DFT results

Q: What does rVV10 give for tetragonal ZnSn3O4 (space group I4mm)?
A: The unit cell volume is 289.8 Å³ and the number of formula units Z is 2.

Q: What does r2SCAN give for GaIn3N4 (space group P-43m)?
A: The unit cell volume (8 atoms) is 116.1 Å³.

Task: estimate the r2SCAN result for tetragonal Ag3H2F (space group I4/mmm).
Answer: unit cell volume 157.5 Å³ and number of atoms in the cell 12

Task: estimate the MACE-MPA-0 (machine-learned potential) result for tetragonal BaTiN2 (space group P4/nmm).
Answer: unit cell volume 130.9 Å³, number of formula units Z 2 and volume per atom 16.36 Å³